compound & space group & system & functional & remark & net spin moment [μB/atom] \\
\hline
AlMn₂Na₆O₃F₇ & P3m1, no. 156 & - & r²SCAN+U & - & 0.0 \\
NiCaO₂ & P4/mmm, no. 123 & at 12 GPa & r²SCAN-L & - & 0.0 \\
Co₂Cu₂TeO₆ & C2/m, no. 12 & - & vdW-DF-cx+U & - & 0.5 \\
B2 CuGd & - & (110) surface, 12.2 Å film & r²SCAN & doubtful & 3.8 \\
FeSrBa₂O₆ & Fm3̄m, no. 225 & - & r²SCAN+U & - & 0.4 \\
SnMgNa₂ & P6₃/mmc, no. 194 & - & r²SCAN & - & 0.0 \\
TaSe₂ (tantalum(IV) selenide) & Fmm2, no. 42 & - & r²SCAN+rVV10 & - & 0.0 \\
ZnMn₂Li & F4̄3m, no. 216 & - & r²SCAN & - & 0.0 \\
TlK₆Br₈ & P3̄1m, no. 162 & - & r²SCAN+rVV10 & - & 0.0 \\
In₃Fe₂Sr & Cmcm, no. 63 & - & r²SCAN & - & 0.0 \\
AgBS₂ & I4̄2d, no. 122 & - & r²SCAN & - & 0.0 \\
CrNaCs₂Cl₆ & Fm3̄m, no. 225 & - & r²SCAN+U+rVV10 & - & 0.0 \\
Co4Ta2O9 & P-3c1 & - & r²SCAN+U & - & 0.0 \\
ordered Ga₀.₅Al₀.₅P & R3m, no. 160 & - & r²SCAN+rVV10 & - & 0.0 \\
AlCuTi & Imma, no. 74 & - & HSE & - & 0.5 \\
Ca₃Cr₂O₈ (calcium chromate(V)) & C2, no. 5 & - & r²SCAN+U & - & 0.2 \\